Compound; Symmetry; Theory; ΔH_f [eV atom⁻¹]
Sn1 Ti2; I4/mcm; PBEsol; -0.2